Computed values

compound & space group & theory & result \\
\hline
monoclinic silver antimony sulfide & C2/c & r²SCAN & conventional cell volume (32 atoms) 776.6 Å³ \\
InTi4N3 & P63/mmc & GGA-PBEsol & unit cell volume 185.0 Å³; number of formula units Z 2 \\
Mo4O5 & I41/amd & r²SCAN & volume of the conventional unit cell (72 atoms) 846.7 Å³ \\
AgCu2InS4 & I-42m & r²SCAN & volume of the conventional unit cell 328.7 Å³; number of formula units Z 2 \\
MoZn2O4 & C2/c & GGA-PBEsol & unit cell volume (Z = 4) 367.6 Å³ \\
K2CoAs2 & Cmcm & r²SCAN+rVV10 & unit cell volume (20 atoms) 501.0 Å³ \\
Pd5Ca6 & I4/mmm & r²SCAN & unit cell volume (Z = 2) 514.4 Å³ \\
PtAg & P-6m2 & PET-OMat-S (machine-learned potential) & unit cell volume 32.87 Å³; number of formula units Z 1 \\
HgHo & Pm-3m & r²SCAN & unit cell volume 49.50 Å³; number of atoms in the cell 2 \\
cadmoselite (cadmium selenide) & - & r²SCAN & unit cell volume (Z = 2) 115.5 Å³; volume per atom 28.87 Å³ \\
BaRbCl3 & R3c & r²SCAN+rVV10 & cell volume V (hexagonal axes) 1135 Å³; number of formula units Z 6 \\
L12 scandium trialuminide & Pm-3m & GGA-PBEsol & volume of the unit cell (Z = 1) 67.40 Å³ \\
In2PdNi & P4/mmm & AM05 & volume of the conventional unit cell (4 atoms) 64.39 Å³ \\
kesterite Cu2ZnGeS4 & I-4 & r²SCAN+rVV10 & volume of the conventional unit cell 293.0 Å³; number of formula units Z 2 \\
Ni21Zr8 & P-1 & r²SCAN & conventional cell volume (Z = 1) 384.8 Å³ \\
rutile WO2 & P42/mnm & r²SCAN & cell volume V (Z = 2) 65.98 Å³ \\
GaSnAgF6 & P312 & mBEEF & cell volume 139.7 Å³; number of atoms in the cell 9; volume per atom 15.52 Å³ \\
Ti2NbHfC4 & Pmm2 & rev-vdW-DF2 & conventional cell volume (8 atoms) 87.63 Å³; volume per atom 10.95 Å³ \\
LiBaIr & P4/nmm & r²SCAN+rVV10 & volume of the conventional unit cell (6 atoms) 132.8 Å³ \\
SnNi4Lu & F-43m & rMS-RPBEl & volume of the unit cell (Z = 4) 334.1 Å³ \\
Mn2ZnSiS5 & Cmm2 & r²SCAN+rVV10 & cell volume V 2982 Å³; number of formula units Z 16; volume per atom 20.71 Å³ \\
ordered W0.5Mo0.5Ru & P4/mmm & LDA & cell volume V 56.51 Å³; number of atoms in the cell 4 \\
Co4MoTi & F-43m & GGA-PBE & cell volume 291.2 Å³; number of formula units Z 4 \\
SiSe2 (silicon diselenide) & P-3m1 & rev-vdW-DF2 & cell volume V 65.04 Å³; number of formula units Z 1 \\
SnPtIrSiSb & P1 & r²SCAN+rVV10 & cell volume (80 atoms) 1538 Å³ \\
As2S3 & P-1 & rev-vdW-DF2 & volume of the unit cell (20 atoms) 485.1 Å³ \\
CuIr2Ag & P4/mmm & r²SCAN+rVV10 & conventional cell volume (4 atoms) 57.27 Å³ \\
NaCuCdS2 & P3m1 & PET-MAD-S 1.6 (machine-learned potential) & cell volume V (Z = 1) 99.26 Å³ \\
ordered Si0.5Sn0.5 & Pm-3m & optB88-vdW & unit cell volume (2 atoms) 45.52 Å³; volume per atom 22.76 Å³ \\
SrLa5Au6 & Cmmm & MACE-MPA-0 (machine-learned potential) & unit cell volume 653.2 Å³; number of atoms in the cell 24 \\
CaSe2 & I4/mmm & PBE+D3(BJ) & cell volume 150.8 Å³; number of formula units Z 2; volume per atom 25.13 Å³ \\
Ga2IrSc & Cmcm & PET-OMat-S (machine-learned potential) & conventional cell volume (16 atoms) 273.5 Å³ \\